Simulation summary

According to VASP (PBEsol, Makov-Payne), ZrO₂:Sc with a 3-fold VO beside the dopant (Δμ(O) = −4 eV) has a depth of the first electron of 0.700 eV, an optical depth of the first electron of 1.59 eV, a correlation energy U of 0.490 eV and a binding energy of 0.801 eV.
At the rev-vdW-DF2 level, orthorhombic Tl₂HgO₂ (space group Cmce) shows a volume of 23 Å³ per atom.
At the DFT code (r2SCAN) level, AlN grown in a hydrogen ambient (10^0 bar, 1100 °C, anion share 1) with Mg at a doping level of 10^17.9 cm⁻³ (remark: hydrogen from H2 or its compound with the anion, whichever gives it the lower chemical potential) shows a Fermi level at 300 K of 0.212 eV, an acceptor level of 0.309 eV and a log10 of the compensating charge per cm³ of 14.19.
According to DFT-r2SCAN, Be2BN (space group P-3m1) has a formation energy of -0.5 eV per atom.